{"compound": "CsGdS4Si", "space_group": "P212121", "method": "r²SCAN+rVV10", "largest magnetic moment from the spin density integrated over an atomic sphere [μ_B]": 6.98, "average spin splitting in the highest 1 eV of occupied states [eV]": 0.006, "avg. spin splitting (CBM to CBM + 1 eV) [eV]": 0.003, "energy of the most stable non-altermagnetic spin configuration with respect to the most stable altermagnetic one [meV per magnetic atom]": 0.0}
{"compound": "CoMgPt2", "space_group": "P4/mmm", "method": "r2SCAN", "theoretical SOC-corrected band gap [eV]": 0.00}
{"compound": "La2MnPt9", "space_group": "P4/mmm", "method": "r²SCAN+SOC", "magnetocrystalline anisotropy constant [MJ/m³]": 0.83, "magnetocrystalline energy [meV per magnetic atom]": 1.1}
{"compound": "In3Sc2Sr", "space_group": "P4/mmm", "system": "neutral Sc_In defect (13-fold site), simulation box of 24 atoms", "method": "HSE06", "near-Fermi-level density of states (DOS, window half-width ≈ 0.4 eV) [states/eV per atom]": 0.659}
{"compound": "CuGaLa2S5", "space_group": "Cmc21", "method": "r2SCAN", "conduction-band effective mass [m_0]": 0.76}
{"compound": "In2S3", "space_group": "Cmc21", "system": "p-type conduction", "method": "HSE06+SOC", "600 K Seebeck coefficient when doped to 1e+18 carriers per cubic centimeter [uV/K]": 754, "600 K Seebeck coefficient when doped to 1e+19 carriers per cubic centimeter [uV/K]": 556, "600 K Seebeck coefficient when doped to 1e+20 carriers per cubic centimeter [uV/K]": 358, "600 K Seebeck coefficient when doped to 1e+21 carriers per cubic centimeter [uV/K]": 166}
{"compound": "triclinic Ag2Mo2O7", "system": "+1% (100) biaxial strain", "method": "r2SCAN", "remark": "doubtful", "hole eff. mass (directional harmonic avg.) [m_0]": 2.025}
{"compound": "BiCaFS2", "space_group": "P4/nmm", "method": "r²SCAN+rVV10", "B/G": 2.19, "longitudinal sound velocity [km/s]": 4.42, "S-wave velocity V_S [km/s]": 2.36, "average sound speed v_avg [km/s]": 2.63, "Debye temp. [K]": 283, "amorphous limit of the lattice thermal conductivity [W/(m·K)]": 0.66}
{"compound": "BaCuZn2", "space_group": "R-3m", "method": "r2SCAN", "ħω_p [eV]": 5.13, "RMS Fermi velocity [×10⁵ m/s]": 6.11, "interconnect figure of merit ρλ [×10⁻¹⁶ Ω m²]": 13.3, "lowest Drude plasma frequency [eV]": 2.95, "Drude plasma energy (maximum over directions) [eV]": 5.93, "resistivity × MFP along the best axis [×10⁻¹⁶ Ω m²]": 10.7}
{"compound": "CrGaIn2O6", "space_group": "R3", "method": "r²SCAN+U", "shortest Ga–O distance [Å]": 1.95, "shortest Cr–O distance [Å]": 1.98, "shortest In–O distance [Å]": 2.11}
{"compound": "F5PdRb2", "space_group": "P4/mmm", "system": "-2.4% (100) biaxial strain", "method": "PBEsol", "min. optical phonon freq. at Γ (imag. as negative) [1/cm]": 57.42}
{"compound": "K2Tl3Cl5", "space_group": "C2/m", "method": "r²SCAN+rVV10", "distance to the convex hull [meV per atom]": 67, "atomisation energy per atom [eV/atom]": 3.12, "density [g/cm^3]": 4.66, "DFT+SOC formation energy [eV/atom]": -1.526}
{"compound": "(100)-oriented O7Pm2Zr2 surface", "space_group": "P21", "method": "r2SCAN", "surface energy σ [J/m2]": 1.06}
{"compound": "Cu3MgNi4O12", "space_group": "Im-3", "method": "HSE06", "theoretical energy gap for one spin direction [eV]": 2.53}
{"compound": "CaMnP2O7", "space_group": "P-1", "method": "r²SCAN+U", "B/G": 1.76, "longitudinal sound velocity [km/s]": 5.99, "S-wave velocity V_S [km/s]": 3.40, "average sound speed v_avg [km/s]": 3.78, "Debye temp. [K]": 494, "amorphous limit of the lattice thermal conductivity [W/(m·K)]": 1.4}
{"compound": "Zn(0001)/1L-MoS2 junction", "method": "r²SCAN+rVV10", "unrelaxed work of separation W_sep [J/m2]": 0.449, "monolayer–substrate separation [Å]": 3.12, "WF of the contact [eV]": 4.37, "vacuum level change (sheet-covered minus bare surface) [eV]": 0.299}
{"compound": "Ga2AlN3", "space_group": "Imm2", "system": "Ga vacancy", "method": "r²SCAN with HSE06 band edges", "(3−/2−) CTL above the VBM [eV]": 2.90, "(3−/2−) CTL below the CBM [eV]": 0.87}
{"compound": "CdLi2O2", "space_group": "P-3m1", "method": "HSE06", "theoretical band-gap energy [eV]": 3.64}
{"compound": "3C-CSi", "space_group": "F-43m", "system": "H_i defect", "method": "r²SCAN, against HSE06's band edges", "depth of the donor charge transition level from the CBM [eV]": 0.43, "acceptor level above the VBM [eV]": 1.80, "distance of the deepest charge transition level from the closer band edge [eV]": 0.43, "formation energy of H_i⁺ at the VBM [eV]": 1.29}
{"compound": "InSc2Sn2", "space_group": "P4/mbm", "method": "r2SCAN", "imaginary dielectric function ε_2 (interband only) at 0.5 eV": 48, "imaginary dielectric function ε_2 (interband only) at 0.75 eV": 43, "imaginary dielectric function ε_2 (interband only) at 1 eV": 32, "imaginary dielectric function ε_2 (interband only) at 1.25 eV": 29, "imaginary dielectric function ε_2 (interband only) at 1.5 eV": 29, "imaginary dielectric function ε_2 (interband only) at 2 eV": 25}
{"compound": "AgSScSe", "space_group": "R3m", "method": "PBEsol", "conduction-band effective mass [m_0]": 1.33}
{"compound": "CdTe5Zn4", "space_group": "P21", "method": "HSE06", "theoretical band-gap energy [eV]": 2.08}
{"compound": "CsLiS3U", "space_group": "Cmcm", "method": "r²SCAN+rVV10", "main component V_zz of the EFG tensor at Cs [×10²¹ V/m²]": 7.24, "Cs quadrupolar asymmetry parameter η_Q": 0.11, "abs(C_Q) for Cs [MHz]": 0.600, "highest-frequency Cs NQR line [MHz]": 0.128, "main component V_zz of the EFG tensor at Li [×10²¹ V/m²]": 0.061, "Li quadrupolar asymmetry parameter η_Q": 0.69}
{"compound": "MnPd4Sb", "space_group": "C2/m", "method": "r2SCAN", "main component V_zz of the EFG tensor at Mn [×10²¹ V/m²]": 1.23, "Mn quadrupolar asymmetry parameter η_Q": 0.22, "abs(C_Q) for Mn [MHz]": 9.79, "highest-frequency Mn NQR line [MHz]": 2.91, "main component V_zz of the EFG tensor at Sb [×10²¹ V/m²]": 3.73, "Sb quadrupolar asymmetry parameter η_Q": 0.39}